Calculated properties

DFT-r2SCAN run on Au1 V1 [P21/m] finished: bulk modulus B_0 = 171 GPa
DFT-r2SCAN run on Mg5Ag5Zn2 [R-3m] finished: imaginary part of the interband dielectric function at 3 eV = 8.7, imaginary part of the interband dielectric function at 5 eV = 2.1
DFT-r2SCAN run on Cd1 Cu2 Ru2 Zn3 [Fmmm], (001) plane strained biaxially by +1% finished: volume = 14 Å^3/atom
DFT-PBEsol run on Be1 Mo1 Si1 [Fdd2], (010) facet finished: electron work function = 4.3 eV
DFT-PBEsol run on Au1 Mn2 S4 [Fd-3m], Au-site Ag, site fraction 1/4 finished: cell parameter a = 9.806 Å, average nearest-neighbor distance at the 4-coordinate dopant site = 2.387 Å, relative change in mean atomic volume = 0.392 %
DFT-r2SCAN run on Ag2Cu2Al [Imm2] finished: cell parameter a = 2.887 Å, b-axis length = 3.492 Å, unit-cell parameter c = 14.29 Å, ρ_calc = 8.527 g/cm³, average nearest-neighbor distance ⟨d_NN⟩ = 2.643 Å, shortest Al–neighbor distance in the first coordination shell = 2.584 Å
r2SCAN+rVV10 run on Bi1 Sc1 Se3 [R3m], absolute temperature 300 K finished: median MFP of heat-carrying phonons = 48 nm, median group velocity of heat-carrying phonons = 1.8 km s⁻¹, median lifetime of heat-carrying phonons = 22 ps
HSE06 + spin-orbit coupling run on Bi4GeS7 [Cm] finished: undoped electrical conductivity over relaxation time along the best-conducting direction at room temperature = 7.7e-05 ×10¹⁸ per Ω m s, undoped electrical conductivity over relaxation time along the best-conducting direction at 600 K = 0.049 ×10¹⁸ per Ω m s, undoped electrical conductivity over relaxation time along the best-conducting direction at 900 K = 0.52 ×10¹⁸ per Ω m s, undoped σ/τ along the second-best conducting axis at room temperature = 5.4e-05 ×10¹⁸ per Ω m s, undoped σ/τ along the second-best conducting axis at 600 K = 0.033 ×10¹⁸ per Ω m s, undoped σ/τ along the second-best conducting axis at 900 K = 0.33 ×10¹⁸ per Ω m s